Computed values

With DFT (r2SCAN), we obtain for CaPt3Al6 [P21/m] a plasma frequency of 3.96 eV, an RMS Fermi velocity of 6.24 ×10⁵ m/s, a product of resistivity and mean free path of 20.8 ×10⁻¹⁶ Ω m², a lowest plasma frequency ω_p of 2.94 eV, a ħω_p (max) of 5.08 eV and an electrical resistivity times electron mean free path (ρ·λ) for transport along the best axis of 13.3 ×10⁻¹⁶ Ω m².
With r2SCAN+rVV10, we obtain for Yb3SbIBr2 [P4/mmm, tetragonal] an antimony 5p band centre (filled states only, Fermi level at zero) of -2.70 eV, a 5p-projected electron count per I site in the occupied bands of 5.1, an iodine 5p band centre (filled states only, Fermi level at zero) of -5.17 eV, a 4p-projected electron count per Br site in the occupied bands of 5.3 and a bromine 4p band centre (filled states only, Fermi level at zero) of -5.60 eV.
Calculations on a (100)-oriented columbite-type CaNb2O6 surface (top layer O, then Nb) with DFT (r2SCAN) yield a surface energy of 1.51 J/m².
With r2SCAN+U, we obtain for Ba3Np2VO9 [Cc] a V local moment of 1.49 Bohr magnetons.
With PBEsol+DMFT, we obtain for a (10-10)-oriented MnSn surface [P6/mmm, hexagonal] (d_slab = 7.7 Å) a maximum dynamically screened moment of a d shell in the paramagnetic state of 3.327 Bohr magnetons and an instantaneous d-shell moment (maximum over sites) of 3.514 Bohr magnetons.
Calculations on C3H13CaO11P [P21, monoclinic] with r2SCAN+rVV10 shifted to the HSE06 gap yield a principal refractive index at 589 nm (37° from a) of 1.52, a n (E ∥ b, λ = 589 nm) of 1.54 and a RI at 589 nm (50° from the c axis) of 1.55.
Calculations on the (001) facet of BaVO2(PO4) [P21/c, monoclinic] (top layer O, then BaV, from the bulk band edges) with DFT (r2SCAN) yield a conduction band minimum below the vacuum level of 4.59 eV.
Calculations on the (001) surface of YZn2Sn2 [Cmcm] (6.5 Å film) with DFT (PBEsol) yield a surface energy of 1.03 J/m².
Calculations on Sc2ZrAlC [P4/mmm, tetragonal] with DFT (r2SCAN) yield a volume of 18.2 Å^3/atom.
Calculations on a neutral Zn vacancy (site 3 of 7) in Zn7S4Te3 [R3m] (42-atom cell) with DFT (PBEsol) (remark: doubtful: the moment doesn't fit the electron count, so bands are partly filled on this k-mesh) yield a total spin moment m_s of the cell of 0.500 Bohr magnetons and a largest atomic spin magnetic moment of 0.090 Bohr magnetons.
With hybrid DFT (HSE06), we obtain for AgCuRhO4 [Imma] a largest sphere-integrated Rh moment magnitude of 0.60 Bohr magnetons, a largest sphere-integrated Cu moment magnitude of 0.56 Bohr magnetons, a largest sphere-integrated O moment magnitude of 0.26 Bohr magnetons and a largest sphere-integrated Ag moment magnitude of 0.19 Bohr magnetons.
With DFT (r2SCAN), we obtain for Ca3MgNi8 [R3m, rhombohedral] a d(log moment)/d(log volume) of 2.72 and a bulk modulus of elasticity of 107 GPa.